Computed values

ErCd3 (Cmcm, No. 63), dilute-limit Al incorporation by r2SCAN (remark: it replaces Cd) → heat of solution at saturation 0.29 eV, change of volume -5.0 Å³ per solute atom
Ta5B6 (Cmmm, No. 65), dilute-limit Si incorporation by r2SCAN (remark: it replaces B) → heat of solution at saturation 1.54 eV, change of volume 7.7 Å³ per solute atom
ZrFe4P2 (P42/mnm), dilute Y solute by r2SCAN (remark: it replaces Zr) → heat of solution at saturation 0.50 eV, change of volume 6.4 Å³ per solute atom
MnGaGe (P4/nmm, No. 129), dilute-limit As incorporation by r2SCAN (remark: it replaces Ge) → heat of solution at saturation 0.46 eV, change of volume 2.3 Å³ per solute atom
BaNi2Ge2 (Pnma), dilute P solute by r2SCAN (remark: it replaces Ge) → heat of solution at saturation 0.07 eV, change of volume -3.9 Å³ per solute atom
CrGe (P213, No. 198), dilute B at the Ge position (BGe) by r2SCAN → heat of solution at saturation 2.13 eV, change of volume -11.8 Å³ per solute atom
SrCu4Sn2 (I4/mcm, No. 140), dilute-limit Zn incorporation by r2SCAN (remark: it replaces Cu) → heat of solution at saturation 0.32 eV, change of volume 4.4 Å³ per solute atom
La5Ru3Al2 (I213, No. 199), dilute-limit Cu incorporation by r2SCAN (remark: it replaces Al) → heat of solution at saturation 0.07 eV, change of volume -6.9 Å³ per solute atom
MnP-type NiSi (Pnma), dilute Hf solute by r2SCAN (remark: it replaces Si) → heat of solution at saturation 2.37 eV, change of volume 8.4 Å³ per solute atom
Nb3VS6 (P6322, No. 182), dilute-limit Mn incorporation by r2SCAN (remark: it replaces V) → heat of solution at saturation -0.06 eV, change of volume 3.4 Å³ per solute atom, solute moment 4.1 μB
Co2AlSi2 (P-3m1, No. 164), dilute-limit Sn incorporation by r2SCAN (remark: it replaces Si) → heat of solution at saturation 1.49 eV, change of volume 10.0 Å³ per solute atom